{"formula": "Cr3MnSe8", "sg": "#166", "case": "-3% equibiaxial strain in (0001)", "xc": "HSE06", "maximum site-projected spin moment [Bohr magnetons]": 3.563}
{"formula": "Cr4OF11", "sg": "P1", "xc": "r2SCAN+U and HSE06", "largest ωLO among the polar modes [cm^-1]": 706}
{"formula": "MgHfPdIn", "sg": "#216", "xc": "r²SCAN", "free-carrier plasma frequency [eV]": 5.09, "RMS Fermi velocity [×10⁵ m/s]": 7.29, "ρ·λ [×10⁻¹⁶ Ω m²]": 14.0}
{"formula": "ZnIn2", "sg": "#225", "case": "germanium substitutional on indium, 1/16 substitution", "xc": "PBEsol", "remark": "doubtful", "ΔE_sub [eV]": 0.34}
{"formula": "Sr2Ca3Ag2", "sg": "#12", "case": "(20-1) slab, Sr-terminated, with Ca beneath", "xc": "r²SCAN", "surface energy [J m-2]": 0.49}
{"formula": "Cu2Al2TeSe3", "sg": "#5", "case": "fluorine substitutional on selenium, 4c site (0.25, 0.26, 0.75)", "xc": "r2SCAN with HSE06 band edges", "(1+/1-) CTL above the VBM [eV]": 1.50, "(1+/1-) CTL below the CBM [eV]": 0.59}
{"formula": "Ga3B2NAs4", "sg": "R3m", "xc": "r²SCAN", "remark": "doubtful: the result may have an error that comes from the set-up or the analysis", "average first-shell bond length around the As site [Å]": 2.180}
{"formula": "Bi3Se3O", "sg": "#176", "xc": "SevenNet-0 (machine-learned potential)", "remark": "without LO-TO splitting", "top zone-centre optical mode [cm^-1]": 303}
{"formula": "ScZn2Sn2", "sg": "#63", "xc": "r²SCAN", "mean atoms-in-molecules (AIM) charge on Sc [e]": 1.43, "mean atoms-in-molecules (AIM) charge on Zn [e]": -0.12, "mean atoms-in-molecules (AIM) charge on Sn [e]": -0.60}
{"formula": "Hf2FePd9", "sg": "#164", "xc": "r²SCAN", "remark": "not the ground state", "total magnetic moment per atom [μB/atom]": 0.38}
{"formula": "B4P3As", "sg": "#38", "xc": "r²SCAN", "bulk modulus B0 [GPa]": 163}
{"formula": "InGaAl2P4", "sg": "#38", "case": "-0.5% equibiaxial strain in (001)", "xc": "HSE06", "computed VBM–CBM gap [eV]": 2.11}
{"formula": "K2AcNpSe4", "sg": "#10", "xc": "r2SCAN+rVV10", "effective electron mass in the b direction [m0]": 0.45, "me* (13° from [100]) [m0]": 0.66, "electron effective mass at 13° from c* [m0]": 0.84}
{"formula": "Y2Pd6Ge", "sg": "#164", "xc": "r²SCAN", "real dielectric function ε1(633 nm)": 2.7, "imaginary dielectric function ε2(633 nm)": 21}
{"formula": "ordered Zr0.5Ti0.5Pt3", "sg": "#194", "xc": "r²SCAN", "maximum ρλ over the transport axes [×10⁻¹⁶ Ω m²]": 141}
{"formula": "Yb2VF8", "sg": "P-1", "xc": "r2SCAN+U", "N(EF) including spin-orbit coupling [per eV per atom]": 1.06}
{"formula": "K2TiF5", "sg": "#71", "case": "(100) slab, 8.0 Å thick film", "xc": "r²SCAN", "surface energy [J m-2]": 0.49}
{"formula": "LaY3Al8", "sg": "R3m", "xc": "r²SCAN", "remark": "metallic, and in good metals electrons carry most of the heat", "bulk-to-shear modulus ratio": 1.34, "P-wave velocity VP [km s⁻¹]": 6.22, "shear sound velocity [km s⁻¹]": 3.81, "Debye sound velocity vD [km s⁻¹]": 4.21, "T_Debye [K]": 456, "theoretical minimum κL [W/(m·K)]": 1.0}
{"formula": "CaMg(AsO4)F", "sg": "#15", "case": "chlorine substitutional on oxygen, at (0.18, 0.44, 0.92), Wyckoff 8f, defect E_form minimized over allowed chemical potentials", "xc": "r2SCAN with HSE06 band edges", "charge-state +1 formation energy (EF at the VB maximum) [eV]": -1.51, "charge-state 0 formation energy (EF at the VB maximum) [eV]": 2.78, "charge-state -1 formation energy (EF at the VB maximum) [eV]": 6.64}
{"formula": "MgHfPd6", "sg": "P4/mmm", "xc": "r²SCAN", "CIE 1976 lightness": 81, "a* (CIELAB colour)": -2, "b* value": -7, "chroma in the CIE L*a*b* colour space": 8}
{"formula": "Li2Pb2US6", "sg": "#12", "xc": "r2SCAN+rVV10 shifted to the HSE06 gap", "principal refractive index at 589 nm (axis nearly normal to the ab plane)": 2.64, "principal refractive index at 589 nm (5° from a)": 3.01, "index of refraction for b-polarized light (589 nm)": 3.09}
{"formula": "LaMgIn", "sg": "#189", "xc": "r²SCAN", "average Bader volume of La [Å^3]": 27.0, "average Bader volume of Mg [Å^3]": 10.8, "average Bader volume of In [Å^3]": 48.3}
{"formula": "Na5BrCl4", "sg": "R-3m", "xc": "r²SCAN", "shortest Na–Cl distance [Å]": 2.82, "shortest Na–Br distance [Å]": 2.92}
{"formula": "VFe4AlSi2", "sg": "#166", "case": "(10-11) slab, Fe-terminated, with Si, Fe and V beneath", "xc": "r²SCAN", "WF [eV]": 4.29}